| Crystal | Symmetry | Theory | Result |
|---|---|---|---|
| monoclinic O₁₄P₅Tb | P2₁/c | r2SCAN shifted to the HSE06 gap | refractive index n for 589 nm light polarised at 26° to the c axis 1.61; refractive index at 589 nm for light polarized at 26° to a 1.62; index of refraction for b-polarized light (589 nm) 1.64 |
| monoclinic C₈H₄O₄Sn | C2 | r2SCAN+rVV10 shifted to the HSE06 gap | index of refraction for b-polarized light (589 nm) 1.87; refractive index n for 589 nm light polarised at 12° to the c axis 1.91; refractive index at 589 nm for light polarized at 17° to a 2.12 |
| monoclinic HIRb | C2/m | r2SCAN+rVV10 shifted to the HSE06 gap | refractive index at 589 nm for light polarized at 41° to a 1.65; index of refraction for b-polarized light (589 nm) 1.65; refractive index n for 589 nm light polarised at 37° to the c axis 1.68 |
| monoclinic zirconium tetrabromide (ZrBr₄) | C2/c | r2SCAN+rVV10 shifted to the HSE06 gap | principal refractive index at 589 nm (axis nearly normal to the ab plane) 2.11; index of refraction for b-polarized light (589 nm) 2.14; refractive index at 589 nm for light polarized at 6° to a 2.24 |
| triclinic C₉H₈BrN₃O | P-1 | r2SCAN+rVV10 shifted to the HSE06 gap | refractive index at 589 nm for light polarized at 28° to a 1.56; refractive index at 589 nm for light polarized at 14° to b 1.82; refractive index n for 589 nm light polarised at 21° to the c axis 2.23 |
| triclinic CoGe₂MgO₆ | P-1 | r2SCAN+U shifted to the HSE06 gap | refractive index at 589 nm for light polarized at 35° to a 1.86; refractive index at 589 nm for light polarized at 45° to b 1.88; refractive index n for 589 nm light polarised at 51° to the c axis 1.89 |
| monoclinic C₂GdLiO₆ | C2/c | r2SCAN shifted to the HSE06 gap | refractive index n for 589 nm light polarised at 8° to the c axis 1.60; index of refraction for b-polarized light (589 nm) 1.72; refractive index at 589 nm nearly normal to the bc plane 1.74 |
| monoclinic AgCdCl₄Cs | P2₁/m | r2SCAN+rVV10 shifted to the HSE06 gap | index of refraction for b-polarized light (589 nm) 1.77; refractive index n at 589 nm for polarisation normal to (100) 1.78; refractive index at 589 nm for light polarized along c 1.81 |
| rhombohedral Li₃MnS₈Y₃ | R-3m | r2SCAN shifted to the HSE06 gap | ordinary index n_o at 589 nm (E ⊥ c) 2.73; refractive index at 589 nm for light polarized along c 2.60 |
| orthorhombic CoV₂O₆·2H₂O | Pnma | r2SCAN+U shifted to the HSE06 gap | refractive index along the a axis at 589 nm 1.85; index of refraction for b-polarized light (589 nm) 2.12; refractive index at 589 nm for light polarized along c 2.01 |
| monoclinic DyPmS₄Tl₂ | P2/m | r2SCAN+rVV10 shifted to the HSE06 gap | index of refraction for b-polarized light (589 nm) 2.74; refractive index along the a axis at 589 nm 2.75; refractive index at 589 nm normal to the ab plane 2.82 |
| monoclinic BaLaN₃Zr | P2₁/m | r2SCAN shifted to the HSE06 gap | index of refraction for b-polarized light (589 nm) 3.05; refractive index n for 589 nm light polarised at 18° to the c axis 3.13; refractive index at 589 nm for light polarized at 30° to a 3.30 |
| C8H10Br2 | C2/c | r2SCAN+rVV10 shifted to the HSE06 gap | index of refraction for b-polarized light (589 nm) 1.73; refractive index at 589 nm for light polarized along c 1.76; refractive index n at 589 nm for polarisation normal to (100) 1.95 |
| monoclinic K₂NpSe₄Sn | P2/m | r2SCAN+rVV10 shifted to the HSE06 gap | refractive index n for 589 nm light polarised at 18° to the c axis 2.56; refractive index at 589 nm for light polarized at 36° to a 2.61; index of refraction for b-polarized light (589 nm) 3.19 |
| triclinic C₉H₁₁CdCl₂NO₆ | P-1 | r2SCAN+rVV10 shifted to the HSE06 gap | refractive index n for 589 nm light polarised at 29° to the c axis 1.57; refractive index at 589 nm for light polarized at 21° to b 1.81; refractive index at 589 nm nearly normal to the bc plane 1.88 |
| monoclinic LiNa₄O₆Re | C2/m | r2SCAN shifted to the HSE06 gap | index of refraction for b-polarized light (589 nm) 2.07; refractive index at 589 nm for light polarized at 56° to a 2.09; refractive index n for 589 nm light polarised at 30° to the c axis 2.15 |
| tetragonal KLiMnSe₂ | I-4m2 | r2SCAN shifted to the HSE06 gap | ordinary index n_o at 589 nm (E ⊥ c) 2.29; refractive index at 589 nm for light polarized along c 2.17 |
| monoclinic CeN₄Na₂Np | P2/m | r2SCAN shifted to the HSE06 gap | refractive index at 589 nm nearly normal to the bc plane 2.37; index of refraction for b-polarized light (589 nm) 3.05; refractive index n for 589 nm light polarised at 5° to the c axis 3.20 |
| Lu2GeBr2 | R-3m | r2SCAN+rVV10 shifted to the HSE06 gap | ordinary index n_o at 589 nm (E ⊥ c) 2.50; refractive index at 589 nm for light polarized along c 3.09 |
| orthorhombic BNa₂O₃Rb | Pmmn | r2SCAN shifted to the HSE06 gap | refractive index along the a axis at 589 nm 1.59; index of refraction for b-polarized light (589 nm) 1.57; refractive index at 589 nm for light polarized along c 1.61 |
| CsAg2BiCl6 | R3 | r2SCAN shifted to the HSE06 gap + SOC | ordinary index n_o at 589 nm (E ⊥ c) 2.06; refractive index at 589 nm for light polarized along c 2.04 |
| layered LiRhO2 | R-3m | r2SCAN shifted to the HSE06 gap | ordinary index n_o at 589 nm (E ⊥ c) 2.60; refractive index at 589 nm for light polarized along c 2.28 |
| orthorhombic LaSe₃Y | Pnma | r2SCAN+rVV10 shifted to the HSE06 gap | refractive index along the a axis at 589 nm 3.08; index of refraction for b-polarized light (589 nm) 3.14; refractive index at 589 nm for light polarized along c 3.18 |
| orthorhombic Cl₄FeLiNa | Imma | r2SCAN+U shifted to the HSE06 gap | refractive index along the a axis at 589 nm 1.72; index of refraction for b-polarized light (589 nm) 1.71; refractive index at 589 nm for light polarized along c 1.71 |